{"compound": "Pd3In", "space_group": "Pm-3m", "system": "-1.6% uniaxial strain along [110]", "method": "HSE06 hybrid DFT", "lowest optical phonon at the zone centre (negative if imaginary) [cm⁻¹]": 113.8}
{"compound": "layered LiMoO2", "space_group": "R-3m", "method": "HSE12s", "lowest optical phonon at the zone centre (negative if imaginary) [cm⁻¹]": 260.7}
{"compound": "Ca2RhPt3", "space_group": "R-3m", "system": "+2.25% [1-100]/[0001] shear strain", "method": "DFT (PBEsol)", "lowest optical phonon at the zone centre (negative if imaginary) [cm⁻¹]": 78.66}
{"compound": "VPtAl", "space_group": "F-43m", "method": "DFT (PBEsol)", "lowest optical phonon at the zone centre (negative if imaginary) [cm⁻¹]": 233.7}